Computed values

Crystal; Space group; Theory; Result
GaCu2Pd5; No. 55; r²SCAN; "mean net atomic charge of Pd from Bader analysis -0.25 e; mean net atomic charge of Cu from Bader analysis 0.27 e; mean net atomic charge of Ga from Bader analysis 0.72 e"
Zn4MnMg; No. 216; r²SCAN; "dip position in the reflection spectrum 400 nm; reflectance at the local minimum of the reflection spectrum 60 %"
Ag2Mg9Ca3; No. 71; r²SCAN; worst-axis ρ_0λ 14.8 ×10⁻¹⁶ Ω m²
KB2SbO6; R-3; HSE; "calculated widest gap in the density of states around E_F 5.489 eV; calculated gap between the highest occupied and lowest unoccupied levels 5.489 eV"